| formula | symmetry | functional | result |
|---|---|---|---|
| VZr4Ti3Si8 | Pm, No. 6 | PBE | volume of the unit cell (Z = 1) 259.2 Å³ |
| Ca3NbO5 | P2_1, No. 4 | r²SCAN | volume of the unit cell (36 atoms) 468.7 Å³ |